Formula	Symmetry	System	Method	Valence band maximum below the vacuum level [eV]
La3BiO3	C2/m, monoclinic	(100) facet, terminated by O over La2Bi, from the bulk band edges	HSE06	2.56